{"formula": "Li2NiCoO4", "sg": "C2/c", "xc": "HSE06", "HSE06-calculated average altermagnetic (AM) splitting of opposite-spin bands [eV]": 0.079}